Ba1 Nb4 O12 Sr1 in P2/m; DFT-PBEsol; unit cell volume (18 atoms): 241.5 Å³; volume per atom: 13.42 Å³
zincblende GaSb; DFT-r2SCAN; volume of the unit cell (Z = 4): 230.7 Å³
K2Au7Zn3 in P-6m2; DFT-r2SCAN; conventional cell volume (Z = 1): 248.6 Å³; volume per atom: 20.72 Å³
La1 Mn2 Sb2 in P-3m1; DFT-HSE06; unit cell volume (Z = 1): 137.0 Å³
Ca1 Cu1 O7 P2 in P-1; DFT-r2SCAN; cell volume (Z = 2): 257.0 Å³; volume per atom: 11.68 Å³
Ta3MnFe2 in Cmmm; DFT-r2SCAN; unit-cell volume (Z = 4): 342.0 Å³
Pb3 Sr1 Te4 in Pm-3m; DFT-PBE; volume of the unit cell: 287.9 Å³; number of formula units Z: 1
Al1 Ba1 Cu2 in R-3m; HSE12s; cell volume V (hexagonal axes, Z = 3): 285.5 Å³
Pt3 Rh4 V1 in I4/mmm; DFT-r2SCAN; volume of the unit cell (16 atoms): 226.4 Å³
Lu2 Se3 in P-3m1; DFT-PBEsol; volume of the unit cell (5 atoms): 134.1 Å³; volume per atom: 26.82 Å³
As1 Ga4 P2 Sb1 in Cm; DFT (LDA); unit cell volume: 358.7 Å³; number of atoms in the cell: 16
coesite (SiO2); PET-OMat-S+D3(BJ) (machine-learned potential); volume of the unit cell (Z = 16): 555.9 Å³
Pd1 Zn1 Zr6 in Pm-3; DFT-r2SCAN; cell volume: 164.6 Å³; number of formula units Z: 1
Cs2 F4 O1 Te1 in Cmcm; DFT-r2SCAN; volume of the conventional unit cell (Z = 4): 700.5 Å³
Hf1 Ni1 Si2 Zr1 in I-4m2; DFT-PBEsol; cell volume (10 atoms): 164.8 Å³
zincblende AlP; GFN1-xTB (tight binding); volume of the unit cell (Z = 4): 172.0 Å³; volume per atom: 21.50 Å³
In1 S4 Sc1 Zn2 in R-3m; r²SCAN+rVV10; cell volume V (hexagonal axes, 24 atoms): 509.0 Å³
Al1 Co2 Ni1 in P4/mmm; DFT (LDA); conventional cell volume (Z = 1): 42.28 Å³; volume per atom: 10.57 Å³
Br6 Cs1 Pb1 Ru1 in C2; r²SCAN+rVV10; unit-cell volume (36 atoms): 1286 Å³; volume per atom: 35.71 Å³
CSe2 in P42/mnm; r²SCAN+D3(BJ) (remark: doubtful); cell volume: 186.0 Å³; number of formula units Z: 2
Cd1 Ge1 K2 S4 in C2; DFT-r2SCAN; unit cell volume: 431.4 Å³; number of formula units Z: 2
Ag1 Cd1 Li1 Se4 Si1 in I-4; DFT-r2SCAN; cell volume (Z = 2): 395.9 Å³; volume per atom: 24.74 Å³
Ni1 Sm1 Tl1 in P-62m; DFT-PBEsol; unit cell volume (9 atoms): 184.6 Å³
CsCl-type MgPd in Pm-3m; DFT-PBEsol; conventional cell volume (Z = 1): 31.04 Å³